{"formula": "VMoNi8", "sg": "P4/m", "xc": "r2SCAN", "E_f [eV/atom]": -0.09}
{"formula": "RhAg3Cu4", "sg": "Pmm2", "xc": "PET-OMat-S (machine-learned potential)", "E_f [eV/atom]": 0.12}
{"formula": "NiRhAl2", "sg": "P4/mmm", "xc": "AM05", "E_f [eV/atom]": -0.84}
{"formula": "ZnMoN2", "sg": "P63/mmc", "xc": "r²SCAN+rVV10", "E_f [eV/atom]": -0.49}
{"formula": "BaSnRuO5", "sg": "R-3m", "xc": "r2SCAN", "E_f [eV/atom]": -1.93}
{"formula": "In4AlS6", "sg": "Cc", "xc": "r²SCAN+rVV10", "E_f [eV/atom]": -0.74}
{"formula": "Ru2CO", "sg": "I41/amd", "xc": "PBEsol", "E_f [eV/atom]": 0.33}
{"formula": "WMoS4", "sg": "Pmma", "xc": "HSE06+D3", "E_f [eV/atom]": -0.94}
{"formula": "BaCu2Se2", "sg": "Pnma", "xc": "r2SCAN", "E_f [eV/atom]": -1.05}
{"formula": "InAl3Sb4", "sg": "I-42m", "xc": "PBEsol", "E_f [eV/atom]": -0.10}
{"formula": "MoCo3Si4", "sg": "R3", "xc": "PBEsol", "E_f [eV/atom]": -0.52}
{"formula": "Fe14CoGa", "sg": "Cmmm", "xc": "r2SCAN", "remark": "doubtful: it includes the strain energy of another functional's geometry", "E_f [eV/atom]": -0.04}